DFT results

formula & symmetry & case & functional & remark & result \\
\hline
Sr₂MgN₂ & Ibam, No. 72 & - & r²SCAN & - & hull distance 70 meV atom⁻¹; cohesive energy 3.68 eV atom⁻¹; D_calc 4.43 g/cm^3 \\
CaMnHf₂N₄ & Cmcm, No. 63 & - & r²SCAN & - & volume 12.6 Å³/atom \\
Zr₂CuGe & P2₁/m, No. 11 & - & r²SCAN & - & elastic modulus c11 261 GPa; elastic modulus c12 75.3 GPa; elastic modulus c13 88.5 GPa; elastic modulus c22 218 GPa; elastic modulus c23 115 GPa; elastic modulus c33 180 GPa \\
LuSn2 & Cmcm & (010) surface, ending in 2 Sn over Lu and, on the other side, ending in Lu over Sn & r²SCAN & - & averaged surface energy E_surf 0.92 J/m2; tensile surface stress averaged over both faces and all in-plane directions 0.1 N/m \\
YCdInCl₆ & P3̄1c, No. 163 & - & r²SCAN+rVV10 & - & modulus of rigidity 6.1 GPa; Young's modulus 16.7 GPa; Poisson's ratio σ 0.36; D_calc 3.25 g/cm^3; modulus of hydrostatic compression 16.9 GPa; AU 3.1 \\
BaCaCuGe3 & Fmmm & - & r²SCAN & - & shortest Cu–Ge distance 2.36 Å; shortest Ca–Ge distance 3.30 Å; shortest Ba–Cu distance 3.38 Å \\
beta-Ga2O3 & C2/m & S on O's site next to interstitial Ga & r²SCAN & S_O–Ga_i(+3) may not be converged & metastable charge-state transition level (+3/+4) referenced to the VBM -0.46 eV; metastable charge-state transition level (+2/+3) referenced to the VBM 2.94 eV \\
LaMoO5 & P21/c & - & r²SCAN & - & effective mass of electrons at an angle of 25° to the normal of the ab plane 2.2 mₑ; electron effective mass at 25° from the a axis 2.5 mₑ; electron effective mass along [010] 14 mₑ \\
Be₂TeSe & I4̄2d, No. 122 & Se interstitial, growth conditions giving the lowest defect formation energy & r²SCAN with HSE06 band edges & - & defect formation energy at mid-gap 3.84 eV \\
Mg₂WRh₃ & P4/mmm, No. 123 & - & SOGGA & - & DOS near EF (about ±0.2 eV) 0.618 states/eV per atom \\
La₂MgRuO₆ & R3̄, No. 148 & at 300 kelvin & r²SCAN & - & κ_lat 2.7 W/(m·K); lattice thermal conductivity without isotope scattering 2.7 W/(m·K); lattice thermal conductivity at a grain size of 100 nm 2.3 W/(m·K); lattice component of thermal diffusivity 1.0 mm²/s; heat capacity at constant volume (Cv) 2.72 MJ/(m³ K); heat-capacity-weighted anharmonic linewidth (% of frequency) 3.7 \\
Sm2Pd2Cd & P4/mbm & - & r²SCAN & - & electrical resistivity along the a axis at 300 K 38 uOhm cm; resistivity parallel to c at 300 K 53 uOhm cm \\
Rb₂BaZn₃F₁₂ & R3̄m, No. 166 & - & r²SCAN & - & E_form -2.71 eV atom⁻¹ \\
In₃AlF₆ & Fmmm, No. 69 & - & HSE06 & - & theoretical bandgap energy 1.76 eV \\
Ti₃PtN & Imma, No. 74 & - & r²SCAN & - & N(EF) with SOC 0.56 per eV per atom; cohesive energy with SOC 6.14 eV atom⁻¹ \\
Sc3Zr2Al3 & Immm & - & r²SCAN & - & ρλ along the worst axis 21.0 ×10⁻¹⁶ Ω m² \\